Calculated properties

r²SCAN run on trigonal Cd3Be3Se4Te2 in P3m1 (remark: without LO-TO splitting) finished: ω_max(Γ) = 544 cm⁻¹
r²SCAN run on Nb2W2AlC3 in P63/mmc finished: atomic volume = 12.5 Å^3/atom
r²SCAN run on monoclinic Sc2W3Si4 in P21/c finished: unscreened Drude plasma energy = 1.89 eV, lowest unscreened intraband plasma energy over electric-field directions = 1.78 eV, lowest plasmon frequency = 20.14 eV, percentage of solar radiation absorbed by an opaque slab = 46 %, T_vis of a 10 nm film = 25 %, width of the energy range where the principal components of Re ε differ in sign = 0.00 eV
HSE run on fluorite calcium difluoride, O_F (remark: shallow levels aren't counted) finished: minimum stable defect charge q = -1 e